We ran r2SCAN+rVV10 on orthorhombic Ba$_2$OS (Pmmn) and found that its total spin moment per formula unit is 0.00 μB.
We ran r²SCAN on tetragonal BeIr$_2$ThSi (I4mm) and found that its total spin moment per formula unit is 0.00 μB.
When Ni4Au (C2/m) is calculated with r2SCAN+rVV10 (remark: another spin order may be lower), the total spin moment per formula unit is 2.97 μB.
When tetragonal MnKAs (P4/nmm) is calculated with r²SCAN, the total spin moment per formula unit is 0.00 μB.
We ran r²SCAN on rhombohedral Sr$_3$Sb$_2$O$_8$ (R-3m) and found that its total spin moment per formula unit is 0.00 μB.
We ran r²SCAN on orthorhombic Be$_2$PN$_3$ (C222$_1$) and found that its total spin moment per formula unit is 0.00 μB.
When orthorhombic VRuYO$_6$ (Pna2$_1$) is calculated with r²SCAN, the total spin moment per formula unit is 0.00 μB.
When cubic hafnium molybdate (P2$_1$3) is calculated with r²SCAN, the total spin moment per formula unit is 0.00 μB.
We ran LDA (VWN) on tetragonal Pt$_6$FeCr (P4/mmm) (remark: other calculations of this phase find no net moment) and found that its total spin moment per formula unit is 6.81 μB.
When rhombohedral PdCo$_3$Ti$_4$ (R-3m) is calculated with r²SCAN, the total spin moment per formula unit is 2.19 μB.
We ran r²SCAN on rhombohedral germanium carbide (R-3m) and found that its total spin moment per formula unit is 0.00 μB.
We ran GGA-PBE on hexagonal SnMn$_3$ (P6$_3$/mmc) (remark: other calculations of this phase find no net moment) and found that its total spin moment per formula unit is 5.20 μB.
We ran HSEsol on hexagonal SnCuNaGeTe$_3$ (P6$_3$mc) and found that its total spin moment per formula unit is 0.00 μB.
We ran r2SCAN+rVV10 on monoclinic PuAuBr$_6$ (C2/m) and found that its total spin moment per formula unit is 0.00 μB.
We ran r2SCAN+rVV10 on monoclinic Sn$_2$GeO$_6$ (P2$_1$/c) and found that its total spin moment per formula unit is 0.00 μB.
We ran r²SCAN on Nb4W3 (R-3m) and found that its total spin moment per formula unit is 0.00 μB.
We ran GGA-PBEsol on tetragonal MnMgSi (P4/nmm) (remark: other calculations of this phase find no net moment) and found that its total spin moment per formula unit is 1.69 μB.
When monoclinic PdLi$_2$F$_4$ (P2$_1$/c) is calculated with r²SCAN, the total spin moment per formula unit is 0.00 μB.
We ran r²SCAN on Ta6CN2 (P-3m1) and found that its total spin moment per formula unit is 0.00 μB.
When rhombohedral Cd$_3$CuKS$_4$ (R3m) is calculated with HSEsol, the total spin moment per formula unit is 0.00 μB.
We ran r²SCAN on monoclinic Au$_6$CuMn (C2/m) and found that its total spin moment per formula unit is 0.00 μB.
When monoclinic PdCuBiO$_4$ (C2/c) is calculated with r2SCAN+rVV10 (remark: the magnetic order is undecided), the total spin moment per formula unit is 0.27 μB.
We ran GGA-PBEsol on orthorhombic Ti$_6$CuCo$_5$ (Cmmm) (remark: another spin order may be lower) and found that its total spin moment per formula unit is 2.84 μB.
We ran DFT-LDA on tetragonal Cr$_2$OSe (P-4m2) (remark: not the ground state) and found that its total spin moment per formula unit is 5.64 μB.
We ran r²SCAN on tetragonal RuTa and found that its total spin moment per formula unit is 0.00 μB.
When Ca5V3O13 (P63/m) is calculated with r²SCAN, the total spin moment per formula unit is 0.00 μB.
When orthorhombic IrMn$_2$B$_2$ (Cmmm) is calculated with GGA-PBEsol (remark: other calculations of this phase find no net moment), the total spin moment per formula unit is 3.59 μB.
When orthorhombic Cu$_4$Cs$_2$ClF$_{11}$ (Pnn2) is calculated with r²SCAN, the total spin moment per formula unit is 0.00 μB.
We ran GGA-PBEsol on H4Pb2CuO4I2 (P4mm) (remark: another spin order may be lower) and found that its total spin moment per formula unit is 1.00 μB.
When tetragonal Eu$_2$O$_2$Te (I4/mmm) is calculated with r²SCAN, the total spin moment per formula unit is 12.22 μB.
We ran PBEsol+SOC on CrBr2 (C2/m) and found that its total spin moment per formula unit is 0.00 μB.
When RbInGe (P63/mmc) is calculated with r2SCAN+rVV10, the total spin moment per formula unit is 0.00 μB.